Simulation summary

DFT-r2SCAN run on In3FeCaO4 (Cm) finished: ρ = 6.53 g cm⁻³, decomposition energy (negative if stable) = 72 meV atom⁻¹, cohesive energy = 4.50 eV per atom, D(E_F) = 0.12 per eV per atom
r2SCAN+rVV10 run on amorphous Ge32Sb29Te29Se10 (remark: a learned potential made the glass) finished: mass density = 5.63 g cm⁻³
DFT-r2SCAN run on Sn2N2Se (P63/mmc) finished: ρ = 7.198 g cm⁻³, average distance from each atom to its closest neighbor = 2.312 angstrom, a-axis lattice constant = 3.617 angstrom, c lattice constant = 14.02 angstrom, average Sn-site bond length (4 nearest neighbors) = 2.193 angstrom
DFT-r2SCAN run on NbZrAs (P4/nmm) finished: ρ = 7.796 g cm⁻³, average distance from each atom to its closest neighbor = 2.755 angstrom, a-axis lattice constant = 3.853 angstrom, c lattice constant = 7.433 angstrom, average Zr-site bond length (5 nearest neighbors) = 2.797 angstrom